With r²SCAN+rVV10 with HSE06 band edges, we obtain for PdS2 on HfSe2 a conduction band offset (PdS₂ relative to HfSe₂) of 0.741 eV. Calculations on CeCrB₄ (No. 55) with r2SCAN meta-GGA yield a volume of 10 A^3/atom. Calculations on La₃Pd₆Ag₂ (No. 229) with r2SCAN meta-GGA yield a nearest-neighbour bond length d(Pd–Ag) of 2.78 Å and a nearest-neighbour bond length d(La–Pd) of 2.89 Å. With r2SCAN meta-GGA, we obtain for L12-ordered NiPt₃ a bulk modulus of 254 GPa. Calculations on Co2NbS3 (P21/m) with r²SCAN+rVV10 yield a volume of 18 A^3/atom. Calculations on YGeTe₃ (No. 162) (in the unit cell of ScGeTe₃) with HSE06+D3(BJ) yield a calculated lowest direct bandgap of 0.995 eV. With r²SCAN+rVV10 with HSE06 band edges, we obtain for Fm-3m Ir(100) on P213 ZrOS(100) (remark: this method failed a lab check: a barrier's change between two metals on one substrate) a φBn of 1.20 eV and a φBp of 2.28 eV. With r2SCAN meta-GGA, we obtain for Sc2HfS5 (Cmcm) an average second-order on-site IFC of Sc atoms of 136 N/m, an average second-order on-site IFC of Hf atoms of 183 N/m and an average second-order on-site IFC of S atoms of 125 N/m. Calculations on ordered Li₂Si₀.₅Ge₀.₅S₃ (No. 1) with PET-OMat-S (machine-learned potential) yield an E_f of -1.0 eV per atom. With r2SCAN meta-GGA, we obtain for Sr₆CaMg₂ (No. 12) an atomisation energy per atom of 1.79 eV per atom and a crystallographic density Dx of 2.44 g/cc. With r²SCAN+rVV10, we obtain for an In(101)/PbSe(111) stack a shortest film–substrate distance of 2.74 Å. With r2SCAN meta-GGA, we obtain for LaAgZnGa₂ (No. 119) a C11 of 146 GPa, a C12 of 36.3 GPa, a C13 of 62.2 GPa, a C33 of 124 GPa, a C44 of 52.1 GPa and a C66 of 39.8 GPa. Calculations on C₄H₁₀Cl₄MoO₂ (No. 9) with r²SCAN+rVV10 yield a Mo 4d electron count per atom (filled states) of 4.1, an occupied Mo 4d band centre relative to the VBM of -3.15 eV, a H 1s electron count per atom (filled states) of 0.6, an occupied H 1s band centre relative to the VBM of -5.73 eV, a C 2p electron count per atom (filled states) of 2.8 and an occupied C 2p band centre relative to the VBM of -6.16 eV. Calculations on Co₃Mn₂Cr₃O₁₆ (No. 8) with r²SCAN+U yield an E_f of -1.5 eV per atom. Calculations on p-type conduction in CaCd₂As₂ (No. 164) with HSE06 + spin-orbit coupling yield a max. power factor/τ (Seebeck magnitude ≥ 100 μV/K, T = 600 K) of 18 ×10¹⁰ W/(m K² s). With DFT (PBEsol), we obtain for KTlCu₂Cl₄ (No. 23) an E_f of -1.0 eV per atom.